Calculated properties

When Sc4AsTe3 (I4/mmm) is calculated with r²SCAN, the density of states at the Fermi level with spin-orbit coupling is 0.49 per eV per atom.

When the ZrVSi–diamond(001) interface is calculated with r²SCAN, the areal energy density of the interface is 3.20 J m⁻².

In experiments on SiC (4H, P63mc), the defect level above the valence band is 0.3 eV (for B, acceptor). We ran r²SCAN on a B-on-C substitution in 4H-SiC and found that its (1+/0) level relative to the valence band maximum is -0.10 eV and its (0/1-) level relative to the valence band maximum is 0.34 eV.

We ran r2SCAN+rVV10 with HSE06 band edges on LaSeF(10-10) [P63/mmc] with a PrOI(001) [P4/nmm] overlayer (remark: 4f levels left out) and found that its VBO (PrOI relative to LaSeF) is -0.82 eV and its CBO (PrOI relative to LaSeF) is 1.06 eV.

When SbAs5P6 (P31m) is calculated with r2SCAN+D4, the V/N is 24 Å³ per atom.

We ran GGA-PBEsol on AlRhPd2 (P4/mmm) and found that its K_0 is 208 GPa.

When Y2GeSb (Cmcm) is calculated with r2SCAN+rVV10, the shear elastic modulus is 40.5 GPa, the Young's modulus (Y) is 102 GPa, the negative ratio of transverse to axial strain is 0.26, the theoretical density is 5.91 g/cm³, the bulk modulus −V(∂P/∂V) is 70.1 GPa and the universal anisotropy factor A_U is 2.0.

When a Co-on-Ga substitution in Ga4CaBaO8 (Imm2) is calculated with r2SCAN with HSE06 band edges (remark: further charges may be stable), the (2+/1+) level's depth below the conduction band minimum is 4.73 eV, the (1+/0) level relative to the valence band maximum is 1.89 eV, the (1+/0) level's depth below the conduction band minimum is 3.03 eV, the (0/1-) level relative to the valence band maximum is 3.44 eV and the (0/1-) level's depth below the conduction band minimum is 1.49 eV.